First-principles data

With HSE06 hybrid DFT, we obtain for triclinic C24H20O10S2 [P-1] a computed minimum vertical gap between the valence and conduction bands of 3.24 eV and a computed Eg^SOC of 3.22 eV.

Calculations on monoclinic Mg2HgSe3 [Cc] with HSEsol yield a computed minimum vertical gap between the valence and conduction bands of 2.13 eV, a computed Eg^SOC of 2.01 eV, a calculated density of 5.05 g/cc and an energy relative to the most stable decomposition products of 26 meV/atom.

With HSE06 hybrid DFT, we obtain for C12H6N4 [P-1] a computed minimum vertical gap between the valence and conduction bands of 3.54 eV and a computed Eg^SOC of 3.53 eV.

Calculations on triclinic ZnV2O4 [P1] with HSE06 hybrid DFT yield a computed minimum vertical gap between the valence and conduction bands of 2.63 eV.

Calculations on orthorhombic AmZrF6 [Cmme] with HSE06 hybrid DFT yield a computed minimum vertical gap between the valence and conduction bands of 2.15 eV.

Calculations on tetragonal Gd2ReO5 [P4/n] with HSE06 hybrid DFT yield a computed minimum vertical gap between the valence and conduction bands of 2.05 eV and a computed Eg^SOC of 1.93 eV.

Calculations on monoclinic LaAcBe2O5 [Cc] with HSE06 hybrid DFT yield a computed minimum vertical gap between the valence and conduction bands of 5.77 eV and a computed Eg^SOC of 5.76 eV.

With HSE06 hybrid DFT, we obtain for rhombohedral FrKAt2 [R-3m] a computed minimum vertical gap between the valence and conduction bands of 3.76 eV, a computed Eg^SOC of 2.84 eV and a computed min. direct gap (incl. SOC) of 2.84 eV.

Calculations on tetragonal Ag2InGaS4 [I-4] with HSE06 hybrid DFT yield a computed minimum vertical gap between the valence and conduction bands of 1.83 eV and a computed Eg^SOC of 1.82 eV.

With r2SCAN meta-GGA, we obtain for tetragonal GdYZn2As2O2 [P4mm] a computed minimum vertical gap between the valence and conduction bands of 1.49 eV.

Calculations on triclinic SiAsS [P-1] with HSE06 hybrid DFT yield a computed minimum vertical gap between the valence and conduction bands of 2.55 eV.

With HSE06 hybrid DFT, we obtain for monoclinic AuGeAs [C2] a computed minimum vertical gap between the valence and conduction bands of 0.83 eV.

Calculations on C10H8N4I4 [P-1] with HSE06 hybrid DFT yield a computed minimum vertical gap between the valence and conduction bands of 1.99 eV, a computed Eg^SOC of 1.77 eV and a computed min. direct gap (incl. SOC) of 1.77 eV.

With HSE06 hybrid DFT, we obtain for orthorhombic Cd3BeO4 [Pmn2_1] a computed minimum vertical gap between the valence and conduction bands of 1.84 eV.

Calculations on EuAl2As2O7 [R32] with HSE06 hybrid DFT yield a computed minimum vertical gap between the valence and conduction bands of 2.94 eV.

With HSE06 hybrid DFT, we obtain for monoclinic C4H6FO6Tb [C2/m] (remark: 4f levels left out) a computed minimum vertical gap between the valence and conduction bands of 6.70 eV.

With HSE06 hybrid DFT, we obtain for orthorhombic Ca2ZrO4 [Pbam] a computed minimum vertical gap between the valence and conduction bands of 5.47 eV.

With HSE06 hybrid DFT, we obtain for triclinic C24H24N10O8Zn [P-1] a computed minimum vertical gap between the valence and conduction bands of 3.30 eV and a computed Eg^SOC of 3.19 eV.

Calculations on trigonal NaSrScCl6 [P-31c] with r2SCAN+rVV10 yield a computed minimum vertical gap between the valence and conduction bands of 4.37 eV.

With HSE06 hybrid DFT, we obtain for orthorhombic Ag2SnTeSe2 [Cmc2_1] a computed minimum vertical gap between the valence and conduction bands of 0.75 eV, a computed Eg^SOC of 0.62 eV and a computed min. direct gap (incl. SOC) of 0.62 eV.

Calculations on orthorhombic Sr2InSbSe5 [Cmc2_1] with HSE06 hybrid DFT yield a computed minimum vertical gap between the valence and conduction bands of 1.94 eV, a computed Eg^SOC of 1.45 eV and a computed min. direct gap (incl. SOC) of 1.89 eV.

Calculations on triclinic C24H26O6S2 [P-1] with HSE06 hybrid DFT yield a computed minimum vertical gap between the valence and conduction bands of 3.78 eV and a computed Eg^SOC of 3.69 eV.

With r2SCAN meta-GGA, we obtain for cubic sodium hexafluoroantimonate [Fm-3m] a computed minimum vertical gap between the valence and conduction bands of 6.26 eV and a computed Eg^SOC of 6.25 eV.

Calculations on MgI2·2H2O [C2/m] with HSE06 hybrid DFT yield a computed minimum vertical gap between the valence and conduction bands of 4.98 eV, a computed Eg^SOC of 4.74 eV and a computed min. direct gap (incl. SOC) of 4.74 eV.